Task: estimate the r2SCAN+DMFT at 600 K result for Ti8ON7 [Fm-3m].
Answer: magnetic ions' share of the states at the poorer edge of the gap by DMFT, taken as 0 if there is no gap or a wide band sets it 0.00 %

Task: estimate the PBEsol+DMFT at 600 K with a fixed double counting result for Mo4Ti2HfIn2S14 [P312, No. 149] (double counting: fixed, bands: pbesol, kelvin: 600).
Answer: magnetic ions' share of the states at the poorer edge of the gap by DMFT, taken as 0 if there is no gap or a wide band sets it 0.00 %

Q: What does PBEsol+DMFT at 600 K with a fixed double counting give for titanium niobium sulfide (Ti2Nb7S14) [Cmcm, No. 63] (double counting: fixed, bands: pbesol, kelvin: 600)?
A: The magnetic ions' share of the states at the poorer edge of the gap by DMFT, taken as 0 if there is no gap or a wide band sets it is 0.00 %.

Q: What does r2SCAN+DMFT at 600 K with a fixed double counting give for Ni3Pd4Zn [P4/mmm] (double counting: fixed, bands: r2scan, kelvin: 600)?
A: The magnetic ions' share of the states at the poorer edge of the gap by DMFT, taken as 0 if there is no gap or a wide band sets it is 0.00 %.

Task: estimate the PBEsol+DMFT at 600 K with a fixed double counting result for hafnium titanium nitride (Hf3TiN2) [Amm2, No. 38].
Answer: magnetic ions' share of the states at the poorer edge of the gap by DMFT, taken as 0 if there is no gap or a wide band sets it 0.00 %

Q: What does PBEsol+DMFT at 600 K with a fixed double counting give for V2BeP [P21/m]?
A: The magnetic ions' share of the states at the poorer edge of the gap by DMFT, taken as 0 if there is no gap or a wide band sets it is 0.00 %.

Q: What does r2SCAN+DMFT at 600 K with a fixed double counting give for the Gd-Fe-Al compound GdFeAl4 [P21/m, No. 11] (double counting: fixed, bands: r2scan, kelvin: 600)?
A: The magnetic ions' share of the states at the poorer edge of the gap by DMFT, taken as 0 if there is no gap or a wide band sets it is 0.00 %.

Q: What does r2SCAN+DMFT at 600 K with a fixed double counting give for marcasite-type nickel diselenide (double counting: fixed, bands: r2scan, kelvin: 600)?
A: The magnetic ions' share of the states at the poorer edge of the gap by DMFT, taken as 0 if there is no gap or a wide band sets it is 0.00 %.

Q: What does PBEsol+DMFT at 600 K give for Cr2TiNb16VO14 [P4/mmm] (double counting: following, bands: pbesol, kelvin: 600)?
A: The magnetic ions' share of the states at the poorer edge of the gap by DMFT, taken as 0 if there is no gap or a wide band sets it is 0.00 %.

Q: What does r2SCAN+DMFT at 600 K with U = 5.9 eV and a fixed double counting give for CrB2 [R-3m] (u: 5.9, double counting: fixed, bands: r2scan, kelvin: 600)?
A: The magnetic ions' share of the states at the poorer edge of the gap by DMFT, taken as 0 if there is no gap or a wide band sets it is 0.00 %.

Task: estimate the r2SCAN+DMFT at 600 K with a fixed double counting result for calcium lanthanum cobalt nitride (Ca7LaCo8N8) [P-4m2, No. 115].
Answer: magnetic ions' share of the states at the poorer edge of the gap by DMFT, taken as 0 if there is no gap or a wide band sets it 0.00 %

Q: What does r2SCAN+DMFT at 600 K with a fixed double counting give for VHf4C3P2 [P-3m1, No. 164] (double counting: fixed, bands: r2scan, kelvin: 600)?
A: The magnetic ions' share of the states at the poorer edge of the gap by DMFT, taken as 0 if there is no gap or a wide band sets it is 0.00 %.

Q: What does r2SCAN+DMFT at 600 K with a fixed double counting give for L12 Fe3Pt [Pm-3m]?
A: The magnetic ions' share of the states at the poorer edge of the gap by DMFT, taken as 0 if there is no gap or a wide band sets it is 0.00 %.

Q: What does r2SCAN+DMFT at 600 K with a fixed double counting give for the Ti-Fe-Co compound TiFe3Co4 [P4/mmm, No. 123] (double counting: fixed, bands: r2scan, kelvin: 600)?
A: The magnetic ions' share of the states at the poorer edge of the gap by DMFT, taken as 0 if there is no gap or a wide band sets it is 0.00 % and the mean lasting moment of the Fe atoms by DMFT is 2.38 μB.

Q: What does PBEsol+DMFT at 600 K give for copper(II) metasilicate (CuSiO3) [Cmcm, No. 63] (double counting: following, bands: pbesol, kelvin: 600)?
A: The magnetic ions' share of the states at the poorer edge of the gap by DMFT, taken as 0 if there is no gap or a wide band sets it is 40 %.

Q: What does r2SCAN+DMFT at 600 K with a fixed double counting give for the Zr-W-Mn-Fe compound Zr2WMn2Fe [Cmcm, No. 63] (double counting: fixed, bands: r2scan, kelvin: 600)?
A: The magnetic ions' share of the states at the poorer edge of the gap by DMFT, taken as 0 if there is no gap or a wide band sets it is 0.00 %.

Q: What does PBEsol+DMFT at 600 K with a fixed double counting give for the Ti-Cr-Ga compound Ti11CrGa6 [P-62m, No. 189]?
A: The magnetic ions' share of the states at the poorer edge of the gap by DMFT, taken as 0 if there is no gap or a wide band sets it is 0.00 %.

Q: What does r2SCAN+DMFT at 600 K with a fixed double counting give for the Sc-Ta-V-Fe compound ScTa3V2Fe12 [I-4m2, No. 119] (double counting: fixed, bands: r2scan, kelvin: 600)?
A: The magnetic ions' share of the states at the poorer edge of the gap by DMFT, taken as 0 if there is no gap or a wide band sets it is 0.00 %.

Task: estimate the PBEsol+DMFT at 600 K with a fixed double counting result for the Co-Ir compound Co8Ir [I4/mmm, No. 139].
Answer: magnetic ions' share of the states at the poorer edge of the gap by DMFT, taken as 0 if there is no gap or a wide band sets it 0.00 %

Q: What does r2SCAN+DMFT at 600 K give for MnAlN2 [I-42d] (double counting: following, bands: r2scan, kelvin: 600)?
A: The magnetic ions' share of the states at the poorer edge of the gap by DMFT, taken as 0 if there is no gap or a wide band sets it is 0.00 %.

Q: What does PBEsol+DMFT at 600 K give for LiMn2O4 [Imma] (double counting: following, bands: pbesol, kelvin: 600)?
A: The magnetic ions' share of the states at the poorer edge of the gap by DMFT, taken as 0 if there is no gap or a wide band sets it is 31 %.

Q: What does PBEsol+DMFT at 600 K with a fixed double counting give for the Fe-Al compound Fe8Al3 [R-3m, No. 166]?
A: The magnetic ions' share of the states at the poorer edge of the gap by DMFT, taken as 0 if there is no gap or a wide band sets it is 0.00 % and the mean lasting moment of the Fe atoms by DMFT is 1.54 μB.

Task: estimate the r2SCAN+DMFT at 600 K with a fixed double counting result for silver nickel oxide (AgNiO3) [Cmmm, No. 65] (double counting: fixed, bands: r2scan, kelvin: 600).
Answer: magnetic ions' share of the states at the poorer edge of the gap by DMFT, taken as 0 if there is no gap or a wide band sets it 0.00 %

Q: What does PBEsol+DMFT at 600 K with a fixed double counting give for molybdenum manganese boride (MoMn2B4) [Immm, No. 71] (double counting: fixed, kelvin: 600)?
A: The magnetic ions' share of the states at the poorer edge of the gap by DMFT, taken as 0 if there is no gap or a wide band sets it is 0.00 %.

Task: estimate the r2SCAN+DMFT at 600 K with J = 1 eV and a fixed double counting result for the Fe-Co-Al compound Fe6Co2Al [P-3m1, No. 164] (j: 1.0, double counting: fixed, bands: r2scan, kelvin: 600).
Answer: magnetic ions' share of the states at the poorer edge of the gap by DMFT, taken as 0 if there is no gap or a wide band sets it 0.00 %

Task: estimate the r2SCAN+DMFT at 600 K with a fixed double counting result for kagome iron monostannide [P6/mmm, No. 191].
Answer: magnetic ions' share of the states at the poorer edge of the gap by DMFT, taken as 0 if there is no gap or a wide band sets it 0.00 % and mean lasting moment of the Fe atoms by DMFT 1.53 μB

Task: estimate the r2SCAN+DMFT at 600 K with a fixed double counting result for yttrium iron silicide (YFe4Si2) [Pnnm, No. 58] (double counting: fixed, bands: r2scan, kelvin: 600).
Answer: magnetic ions' share of the states at the poorer edge of the gap by DMFT, taken as 0 if there is no gap or a wide band sets it 0.00 %

Task: estimate the r2SCAN+DMFT at 600 K with a fixed double counting result for titanium iron silicide (TiFeSi) [P-62m, No. 189].
Answer: magnetic ions' share of the states at the poorer edge of the gap by DMFT, taken as 0 if there is no gap or a wide band sets it 0.00 %

Q: What does PBEsol+DMFT at 600 K give for spinel Mn ferrite?
A: The magnetic ions' share of the states at the poorer edge of the gap by DMFT, taken as 0 if there is no gap or a wide band sets it is 44 %.

Q: What does r2SCAN+DMFT at 600 K give for V2Si2O7 [P-1, No. 2] (double counting: following, kelvin: 600)?
A: The magnetic ions' share of the states at the poorer edge of the gap by DMFT, taken as 0 if there is no gap or a wide band sets it is 90 %.

Task: estimate the PBEsol+DMFT at 600 K with U = 9.3 eV and a fixed double counting result for copper magnesium aluminum oxide (Cu3MgAl2O6) [C2/m, No. 12] (u: 9.3, double counting: fixed, bands: pbesol, kelvin: 600).
Answer: magnetic ions' share of the states at the poorer edge of the gap by DMFT, taken as 0 if there is no gap or a wide band sets it 0.00 %

Task: estimate the PBEsol+DMFT at 600 K result for Ru3O8 [P21/c].
Answer: magnetic ions' share of the states at the poorer edge of the gap by DMFT, taken as 0 if there is no gap or a wide band sets it 0.00 %